Computed values

Ca2HfO4 (space group Pbam) by PBEsol → unit cell volume 180.7 Å³, number of atoms in the cell 14
N3 Nb1 V1 Zr1 (space group P6₃22, hexagonal) by MACE-MPA-0 (machine-learned potential) → volume of the unit cell (Z = 2) 131.1 Å³
cristobalite-type BAsO4 (space group I-4) by PBEsol → conventional cell volume (12 atoms) 139.3 Å³
Ge1 Ni6 Si2 (space group P-6, hexagonal) by SevenNet-l3i5 (machine-learned potential) (remark: doubtful: it relaxed to a cell whose proportions differ from the given one's by over 8%) → unit cell volume 103.6 Å³, number of atoms in the cell 9
BSb (space group P42/mnm) by PBEsol → unit-cell volume 150.2 Å³, number of atoms in the cell 8
Al3 As2 P1 (space group P3m1, trigonal) by PET-OMAD-S+D3(BJ) (machine-learned potential) → volume of the conventional unit cell 128.7 Å³, number of atoms in the cell 6
Cd2 Te3 Zn1 (space group I-4m2, tetragonal) by PET-OMAD-S (machine-learned potential) → cell volume 385.0 Å³, number of formula units Z 2
O1 S1 Sb2 Te1 (space group C2/m, monoclinic) by r²SCAN+D3(BJ)-ATM → unit cell volume 500.5 Å³, number of formula units Z 4, volume per atom 25.03 Å³